Ca10InNb5O24 in P1; DFT-HSE06; theoretical SOC-corrected band gap 4.50 eV
Al$_3$Pd$_2$Sc$_3$ in P$\bar{6}$2m, no. 189; DFT-r2SCAN; average Bader volume of Sc 11.2 Å³; average Bader volume of Pd 25.2 Å³; average Bader volume of Al 21.3 Å³
InAlPAs in P3m1; PET-OMAD-S (machine-learned potential); atomic volume 24 Å³/atom
cubic Si(100) with a monoclinic Sc$_2$Si$_2$O$_7$(110) overlayer, fit 2; r²SCAN+rVV10 with HSE06 band edges; ΔE$_v$ (Sc$_2$Si$_2$O$_7$ relative to Si) -4.43 eV; ΔE$_c$ (Sc$_2$Si$_2$O$_7$ relative to Si) 0.839 eV
HgLiKSe$_2$ in C2/m, no. 12; r²SCAN+rVV10; enthalpy of formation -1.0 eV/atom
LiYSTe in R$\bar{3}$m, no. 166; DFT (LDA); electron effective mass 1.12 m_0
CsRbLa2O4 in P-6m2; DFT-r2SCAN; atomic volume 20 Å³/atom
MoCa$_2$BaN$_4$ in Pbca, no. 61; DFT-r2SCAN; number of 5p electrons per barium atom in filled states 5.9; centre of gravity of the occupied Ba 5p states with respect to the top of the valence band -11.67 eV; number of 4d electrons per molybdenum atom in filled states 4.1; centre of gravity of the occupied Mo 4d states with respect to the top of the valence band -3.09 eV; number of 2p electrons per nitrogen atom in filled states 4.4; centre of gravity of the occupied N 2p states with respect to the top of the valence band -1.55 eV
Mg$_3$CaCs$_4$F$_{12}$ in R$\bar{3}$m, no. 166, holes; HSE06 + spin-orbit coupling (remark: The holes are so heavy that they may hop rather than move in bands, which the calculation assumes); max. power factor/τ (T = 300 K) 6.7 ×10¹⁰ W/(m K² s); max. power factor/τ (T = 600 K) 6.9 ×10¹⁰ W/(m K² s); max. power factor/τ (T = 900 K) 6.7 ×10¹⁰ W/(m K² s)
Al$_9$FeCa in P6$_3$/mmc, no. 194; DFT-r2SCAN; modulus of elasticity in shear 28.0 GPa; Young's modulus 75.1 GPa; transverse contraction ratio 0.34; crystallographic density D$_x$ 2.93 g/cm^3; inverse volume compressibility 77.4 GPa; universal anisotropy index A^U 3.9
Pb$_3$Cu$_2$Se$_2$Te$_3$ in R3m, no. 160; DFT-HSE06; theoretical energy band gap 0.0 eV
ZrGeO$_4$(110) in I4$_1$/amd, no. 141, 9.5-Å-thick slab; AM05; surface ionization energy 7.5 eV
ordered CaSe$_{0.2}$S$_{0.8}$ in C2/m, no. 12, point defect H$_{\mathrm{i}}$; DD-RSH-CAM; ε(+/−) − E$_v$ 2.51 eV; E$_c$ − ε(+/−) 1.48 eV
Y$_2$Sr$_2$Se$_5$ in P2$_1$/m, no. 11; DFT-r2SCAN; theoretical energy band gap 1.7 eV
Zn$_2$ZrSc in P4/mmm, no. 123; DFT-r2SCAN; electric field gradient V$_{zz}$ at Sc -0.89 ×10²¹ V/m²; EFG asymmetry parameter η at the Sc site 0.00; absolute value of eQV_zz/h at the scandium nucleus 4.76 MHz; highest NQR transition frequency for Sc 1.02 MHz; electric field gradient V$_{zz}$ at Zr 1.59 ×10²¹ V/m²; EFG asymmetry parameter η at the Zr site 0.00
CdO in Fm-3m; SCAN; v$_L$ 5.18 km/s; transverse speed of sound 2.53 km/s; Debye temperature θ$_D$ 360 K; vs experimental value: Debye temperature = 415 K (cubic)